First-principles data

r2SCAN meta-GGA gives Zn₄Pt₄Mg₅ (I4/m) an energy above hull of 37 meV/atom, a cohesive energy of 3.49 eV/atom, a states at Fermi level of 0.27 per eV per atom, an unenhanced Sommerfeld coefficient of 8.2 mJ/(mol K²), a density of 8.86 g/cm³ and a formation energy with spin-orbit coupling of -0.601 eV/atom.